formula	symmetry	functional	result
CuMn2NNi	P4/mmm, no. 123	r²SCAN	manganese electric field gradient (Vzz) -8.50 ×10²¹ V/m²; Mn-site field-gradient asymmetry parameter 0.19; modulus of the manganese nuclear quadrupole coupling e²Qq/h 67.8 MHz; highest nuclear quadrupole resonance frequency of manganese 20.2 MHz; copper electric field gradient (Vzz) -0.63 ×10²¹ V/m²; Cu-site field-gradient asymmetry parameter 0.00
VFe4Ir	C2/m	r²SCAN	vanadium electric field gradient (Vzz) 0.17 ×10²¹ V/m²; modulus of the vanadium nuclear quadrupole coupling e²Qq/h 0.213 MHz; highest nuclear quadrupole resonance frequency of vanadium 0.045 MHz